Simulation summary

DFT (r2SCAN) run on Np2Sb (space group P63/mmc) finished: energy above hull = 372 meV/atom, cohesive energy = 4.12 eV/atom, states at Fermi level = 1.47 per eV per atom, unenhanced Sommerfeld coefficient = 10.41 mJ/(mol K²), density = 14.98 g/cm³, formation energy with spin-orbit coupling = -0.358 eV/atom
DFT (r2SCAN) run on orthorhombic Rh2Pd3Pt3 (space group Immm, no. 71) finished: energy above hull = 19 meV/atom, cohesive energy = 5.04 eV/atom, states at Fermi level = 1.05 per eV per atom, unenhanced Sommerfeld coefficient = 19.84 mJ/(mol K²), density = 15.52 g/cm³, formation energy with spin-orbit coupling = -0.015 eV/atom